Computed values

According to r2SCAN+rVV10, Sc3AsTe (P21/m) has a unit-cell volume of 224.1 Å³ and a number of atoms in the cell of 10. According to r2SCAN+U, AuCrTiMoO6 (P1) has a cell volume V (Z = 1) of 146.4 Å³. According to r2SCAN+rVV10, Rh₄AgP₁₂ (Im-3) has a cell volume V of 521.9 Å³ and a number of formula units Z of 2. According to r2SCAN+U, LuCu6Ta7O22 (C2) has a cell volume (Z = 2) of 866.2 Å³ and a volume per atom of 12.03 Å³. At the DFT (r2SCAN) level, CaNiGa6 (P4/mmm) shows a unit cell volume (8 atoms) of 141.0 Å³. According to SevenNet-0 (machine-learned potential), zincblende tin monocarbide (F-43m) has a volume of the unit cell (8 atoms) of 131.5 Å³. At the DFT (PBE) level, RuPd2NiSi8 (Cm) shows a conventional cell volume of 364.8 Å³ and a number of formula units Z of 2. According to DFT (LDA), Sr2YScNi4Zn2 (C222) has a unit cell volume (Z = 2) of 359.4 Å³. At the r2SCANh level, BaLaYHfO₆ (P2₁) shows a unit cell volume (Z = 2) of 297.6 Å³. According to DFT (r2SCAN), LiScTi₂O₆ (R3) has a cell volume V (hexagonal axes, 30 atoms) of 316.2 Å³. At the DFT (r2SCAN) level, SrAlSi (I4₁md) shows a cell volume V (12 atoms) of 292.3 Å³. At the MACE-MPA-0 (machine-learned potential) level, cubic SrRuO3 (Pm-3m) shows a conventional cell volume of 63.10 Å³ and a number of formula units Z of 1. At the MACE-MPA-0 (machine-learned potential) level, CrFeB₈ (P2/m) shows a unit cell volume (10 atoms) of 72.93 Å³. At the PET-OMat-S (machine-learned potential) level, MgNi (P4/mmm) shows a conventional cell volume (2 atoms) of 27.98 Å³ and a volume per atom of 13.99 Å³. At the DFT (PBEsol) level, Ca₂Pb₂TeS₃ (I4/mmm) shows a unit cell volume of 423.3 Å³, a number of formula units Z of 2 and a volume per atom of 26.45 Å³. At the DFT (PBE) level, Li₉Al (R-3m) shows a cell volume (hexagonal axes) of 556.5 Å³, a number of formula units Z of 3 and a volume per atom of 18.55 Å³.